{"formula": "monoclinic Pd1 S4 Se2 Ta2", "sg": "C2/m, #12", "xc": "r2SCAN+rVV10", "reflectance (450 nm) [%]": 36, "reflectance (550 nm) [%]": 35, "reflectance (633 nm) [%]": 34, "reflectance (650 nm) [%]": 34}
{"formula": "NbAu8", "sg": "I4/mmm", "xc": "r²SCAN", "reflectance (450 nm) [%]": 51, "reflectance (550 nm) [%]": 60, "reflectance (633 nm) [%]": 65, "reflectance (650 nm) [%]": 67}
{"formula": "orthorhombic Au2 Pd1 Y1", "sg": "Pmmn, #59", "xc": "r²SCAN", "reflectance (450 nm) [%]": 45, "reflectance (550 nm) [%]": 46, "reflectance (633 nm) [%]": 49, "reflectance (650 nm) [%]": 51}
{"formula": "Rh2IrZn", "sg": "Cm", "xc": "r²SCAN", "reflectance (450 nm) [%]": 66, "reflectance (550 nm) [%]": 69, "reflectance (633 nm) [%]": 73, "reflectance (650 nm) [%]": 73}
{"formula": "rhombohedral Cu2 Ru1 Y4 Zn1", "sg": "R-3m, #166", "xc": "r²SCAN", "reflectance (450 nm) [%]": 42, "reflectance (550 nm) [%]": 46, "reflectance (633 nm) [%]": 50, "reflectance (650 nm) [%]": 49}
{"formula": "tetragonal Cu1 Mg2 Pt3 Si4", "sg": "P-4m2, #115", "xc": "r²SCAN", "reflectance (450 nm) [%]": 44, "reflectance (550 nm) [%]": 59, "reflectance (633 nm) [%]": 68, "reflectance (650 nm) [%]": 69}
{"formula": "Pd8Sb2P", "sg": "C2/m", "xc": "r²SCAN", "reflectance (450 nm) [%]": 45, "reflectance (550 nm) [%]": 50, "reflectance (633 nm) [%]": 54, "reflectance (650 nm) [%]": 54}
{"formula": "tetragonal Al2 Cu1 La1 Ni1", "sg": "P4/nmm, #129", "xc": "r²SCAN", "reflectance (450 nm) [%]": 52, "reflectance (550 nm) [%]": 52, "reflectance (633 nm) [%]": 57, "reflectance (650 nm) [%]": 59}
{"formula": "monoclinic Cu6 Pt1 Zn2", "sg": "C2/m, #12", "xc": "r²SCAN", "reflectance (450 nm) [%]": 55, "reflectance (550 nm) [%]": 65, "reflectance (633 nm) [%]": 76, "reflectance (650 nm) [%]": 78}
{"formula": "hexagonal B1 Mg1 Rh1", "sg": "P6222, #180", "xc": "r²SCAN", "reflectance (450 nm) [%]": 46, "reflectance (550 nm) [%]": 52, "reflectance (633 nm) [%]": 50, "reflectance (650 nm) [%]": 50}
{"formula": "rhombohedral Cu3 Ir1 Sc4", "sg": "R-3m, #166", "xc": "r²SCAN", "reflectance (450 nm) [%]": 35, "reflectance (550 nm) [%]": 39, "reflectance (633 nm) [%]": 46, "reflectance (650 nm) [%]": 47}
{"formula": "orthorhombic In1 Mg2", "sg": "Pnma, #62", "xc": "r²SCAN", "reflectance (450 nm) [%]": 85, "reflectance (550 nm) [%]": 86, "reflectance (633 nm) [%]": 86, "reflectance (650 nm) [%]": 86}